formula  space group  theory  mean atomic volume [Å³ per atom]
Ti3Ta3Si4  Amm2  r2SCAN meta-GGA  15.3